DFT results

Task: estimate the r2SCAN+rVV10 and r2SCAN result for Ba6PdSe5 (space group C2/m).
Answer: vibrational frequency with the highest IR intensity 112 cm-1, highest infrared intensity among the vibrational modes 428 km/mol, total infrared absorption intensity 2173 km/mol and highest infrared-active longitudinal optical mode frequency 168 cm-1

Q: What does r2SCAN and HSE06 give for β-V2Cu2O7?
A: The vibrational frequency with the highest IR intensity is 755 cm-1, the highest infrared intensity among the vibrational modes is 3484 km/mol, the total infrared absorption intensity is 10931 km/mol and the highest infrared-active longitudinal optical mode frequency is 1020 cm-1.

Task: estimate the r2SCAN result for AgSO3F (space group P21).
Answer: vibrational frequency with the highest IR intensity 1219 cm-1, highest infrared intensity among the vibrational modes 823 km/mol, total infrared absorption intensity 2546 km/mol and highest infrared-active longitudinal optical mode frequency 1328 cm-1

Q: What does r2SCAN give for InAg2BSe4 (space group I-4)?
A: The vibrational frequency with the highest IR intensity is 530 cm-1, the highest infrared intensity among the vibrational modes is 885 km/mol, the total infrared absorption intensity is 1787 km/mol and the highest infrared-active longitudinal optical mode frequency is 543 cm-1.

Task: estimate the r2SCAN and HSE06 result for Y15GdO24 (space group C2).
Answer: vibrational frequency with the highest IR intensity 359 cm-1, highest infrared intensity among the vibrational modes 4124 km/mol, total infrared absorption intensity 33579 km/mol and highest infrared-active longitudinal optical mode frequency 630 cm-1

Task: estimate the r2SCAN result for CdBeGe2P4 (space group I-4).
Answer: vibrational frequency with the highest IR intensity 491 cm-1, highest infrared intensity among the vibrational modes 1049 km/mol, total infrared absorption intensity 2402 km/mol and highest infrared-active longitudinal optical mode frequency 529 cm-1

Q: What does r2SCAN give for CaFe2O4-type Ho2BaO4?
A: The vibrational frequency with the highest IR intensity is 251 cm-1, the highest infrared intensity among the vibrational modes is 1931 km/mol, the total infrared absorption intensity is 5558 km/mol and the highest infrared-active longitudinal optical mode frequency is 582 cm-1.

Q: What does r2SCAN+rVV10 and r2SCAN give for SnGeOF2 (space group C2/m)?
A: The vibrational frequency with the highest IR intensity is 584 cm-1, the highest infrared intensity among the vibrational modes is 968 km/mol, the total infrared absorption intensity is 2841 km/mol and the highest infrared-active longitudinal optical mode frequency is 697 cm-1.